Task: estimate the BEEF-vdW result for Pd₂Ca₇Sr (#225) (compare: mixture).
Answer: formation energy in BEEF-vdW -0.314 eV per atom, spread of the formation energy over BEEF-vdW's ensemble 0.113 eV per atom, spread of the energy above the mixture of its competing phases 23 meV per atom and share of the ensemble in which it lies below the mixture of its competing phases 2 %